Q: What does MACE-MPA-0 (machine-learned potential) give for Y10Ge3Si3 [P-62m]?
A: The unit cell volume (16 atoms) is 398.7 Å³.

Task: estimate the DFT (r2SCAN) result for Tl2PdF3Cl [Amm2].
Answer: unit cell volume 305.0 Å³ and number of atoms in the cell 14